Calculations on monoclinic Pt$_{3}$InSn$_{5}$ (C2/m) with r2SCAN yield a cell volume (36 atoms) of 785.5 Å³.
With HSE06+D3, we obtain for tetragonal PbI$_{4}$ (plumbic iodide) (I$\bar{4}$2m) a unit-cell volume of 509.3 Å³ and a number of atoms in the cell of 10.
Calculations on trigonal YGaP$_{2}$ (P3m1) with r²SCAN+rVV10 yield a cell volume V of 101.8 Å³ and a number of formula units Z of 1.
With r2SCAN, we obtain for cubic Sr$_{8}$O$_{7}$ (Fm$\bar{3}$m) a unit cell volume of 1133 Å³ and a number of atoms in the cell of 60.
Calculations on AuZnPd2In2 (Cm) with BEEF-vdW yield a volume of the conventional unit cell of 219.0 Å³, a number of atoms in the cell of 12 and a volume per atom of 18.25 Å³.
With MACE-MPA-0 (machine-learned potential), we obtain for orthorhombic YNaSTe (Cmmm) a conventional cell volume of 427.8 Å³ and a number of formula units Z of 4.
Calculations on monoclinic PbAs (C2/m) with optPBE-vdW yield a unit cell volume (Z = 12) of 765.0 Å³ and a volume per atom of 31.88 Å³.
With mBEEF, we obtain for tetragonal Y$_{4}$CGa$_{2}$ (I4/mmm) a conventional cell volume (14 atoms) of 336.8 Å³.
Calculations on orthorhombic FeCo$_{6}$Al$_{5}$ (Cmmm) with r2SCAN yield a unit cell volume (24 atoms) of 273.8 Å³.
Calculations on monoclinic ScAs$_{3}$S$_{6}$ (P2$_{1}$) with r²SCAN+rVV10 yield a volume of the conventional unit cell of 485.8 Å³ and a number of formula units Z of 2.
Calculations on tetragonal ScZn$_{2}$Ga$_{2}$ (I4/mmm) with MACE-MPA-0 (machine-learned potential) yield a unit cell volume (Z = 2) of 174.3 Å³.
With r²SCAN+rVV10, we obtain for trigonal YAlGeTe (P$\bar{3}$m1) a cell volume of 211.6 Å³, a number of atoms in the cell of 8 and a volume per atom of 26.45 Å³.
With HSE06, we obtain for LaScS2 (R-3m) a unit cell volume (hexagonal axes) of 252.0 Å³ and a number of atoms in the cell of 12.
With MACE-MPA-0 (machine-learned potential), we obtain for tetragonal ZrCoZn$_{5}$ (P4/mmm) a volume of the unit cell of 114.0 Å³ and a number of atoms in the cell of 7.
With r2SCAN, we obtain for cubic Mg$_{24}$Zn$_{7}$GeO$_{32}$ (Pm$\bar{3}$m) a unit cell volume (Z = 1) of 611.2 Å³.
Calculations on orthorhombic Ge$_{3}$Si (Pmma) with GFN1-xTB (tight binding) yield a unit cell volume of 190.0 Å³, a number of formula units Z of 2 and a volume per atom of 23.75 Å³.
With r²SCAN+rVV10, we obtain for monoclinic KInSiSe$_{2}$S (C2/m) a volume of the unit cell of 671.0 Å³ and a number of atoms in the cell of 24.
With PBEsol, we obtain for orthorhombic Na$_{2}$SO$_{4}$·H$_{2}$O (Pmn2$_{1}$) a unit cell volume of 230.4 Å³, a number of atoms in the cell of 20 and a volume per atom of 11.52 Å³.
Calculations on monoclinic MgAuF$_{4}$ (P2$_{1}$/c) with HSE06 yield a volume of the unit cell of 154.3 Å³ and a number of atoms in the cell of 12.
Calculations on tetragonal Zr$_{4}$NiSi (P4/mcc) with r2SCAN yield a cell volume of 227.8 Å³, a number of atoms in the cell of 12 and a volume per atom of 18.98 Å³.
With r²SCAN+SOC, we obtain for tetragonal IrRh$_{3}$ (I4/mmm) a volume of the unit cell of 110.7 Å³ and a number of atoms in the cell of 8.
Calculations on antifluorite dilithium oxide with PET-OMAD-S+D3(BJ) (machine-learned potential) yield a unit cell volume of 90.77 Å³ and a number of formula units Z of 4.
Calculations on rhombohedral Ge$_{3}$Si$_{5}$ (R3m) with GFN1-xTB (tight binding) yield a volume of the conventional unit cell (hexagonal axes) of 546.8 Å³ and a number of formula units Z of 3.
Calculations on cubic hafnium(IV) oxide (Fm$\bar{3}$m) with revPBE yield a unit cell volume of 132.5 Å³, a number of formula units Z of 4 and a volume per atom of 11.04 Å³.
Calculations on rhombohedral Mn$_{3}$SnN (R$\bar{3}$m) with PBE yield a unit cell volume (hexagonal axes, Z = 3) of 189.0 Å³.
With r2SCAN, we obtain for Mg2Si (P-62m) a unit cell volume of 175.1 Å³ and a number of formula units Z of 3.
Calculations on KGe3As3 (Pnma) with r²SCAN+rVV10 yield a cell volume of 709.2 Å³ and a number of formula units Z of 4.
With r2SCAN, we obtain for SrCa2Ti2O7 (I4/mmm) a cell volume (24 atoms) of 293.3 Å³.
With r2SCAN, we obtain for monoclinic La$_{3}$B$_{2}$ (Pm) a unit-cell volume (15 atoms) of 395.6 Å³ and a volume per atom of 26.37 Å³.
With PBEsol, we obtain for orthorhombic ZrTaV$_{4}$ (I2$_{1}$2$_{1}$2$_{1}$) a unit cell volume of 732.3 Å³ and a number of formula units Z of 8.
Calculations on trigonal HgGeBi$_{2}$ (P3m1) with PBEsol yield a cell volume V of 139.5 Å³ and a number of atoms in the cell of 4.
With r2SCAN, we obtain for SrP2O6 (P-1) a volume of the unit cell of 260.1 Å³, a number of formula units Z of 2 and a volume per atom of 14.45 Å³.